First-principles data

O3-NaScO2 (space group R-3m) was studied in r²SCAN, where its volume of the unit cell (hexagonal axes, 12 atoms) equals 139.2 Å³.
Mo2IrPt (space group Pmma) was studied in r²SCAN, where its cell volume V equals 119.4 Å³ and its number of atoms in the cell equals 8.
Within MACE-MPA-0 (machine-learned potential), CuZnAlSe3 (space group Cm) is found to have a volume of the conventional unit cell (24 atoms) of 549.3 Å³.
Within HSE06, wurtzite MgS (space group P63mc) is found to have a unit cell volume of 90.76 Å³ and a number of formula units Z of 2.